Calculated properties

Within SevenNet-0 (machine-learned potential), La3P2S (space group C2/m) is found to have a unit-cell volume of 325.2 Å³ and a number of atoms in the cell of 12. Within r2SCAN+rVV10, K2Fe2SeS3 (space group P1) is found to have a unit-cell volume of 199.2 Å³ and a number of atoms in the cell of 8. rutile niobium dioxide was studied in r2SCAN meta-GGA, where its unit-cell volume equals 70.65 Å³, its number of atoms in the cell equals 6 and its volume per atom equals 11.77 Å³. BaHfN2O8 (space group P-3) was studied in r2SCAN meta-GGA, where its unit-cell volume (Z = 1) equals 147.5 Å³ and its volume per atom equals 12.30 Å³. Cs2W3Mo3Se3S3 (space group P-6) was studied in r2SCAN+rVV10, where its unit-cell volume equals 343.4 Å³ and its number of atoms in the cell equals 14. Within rMS-RPBEl, Sb2O2Te (space group I4/mmm) is found to have a unit-cell volume (Z = 2) of 186.4 Å³. SrRuTeO6 (space group P312) was studied in r2SCAN meta-GGA, where its unit-cell volume equals 127.5 Å³ and its number of formula units Z equals 1. Fe3Pt6MnNi2 (space group C2/m) was studied in HISS (remark: not the ground state; doubtful: it relaxed to a cell whose proportions differ from the given one's by over 8%), where its unit-cell volume equals 344.0 Å³ and its number of formula units Z equals 2.